DFT results

HSE run on non-crystalline Mg₀.₅₆Si₀.₃₃Al₀.₀₆Ti₀.₀₅O₁.₄₁ (remark: a learned potential made the glass) finished: calculated electronic band gap taking tail states into account = 5.063 eV
HSE run on non-crystalline Si₀.₈₅Ti₀.₀₉Y₀.₀₆O₁.₉₇ (remark: a learned potential made the glass) finished: calculated electronic band gap taking tail states into account = 4.636 eV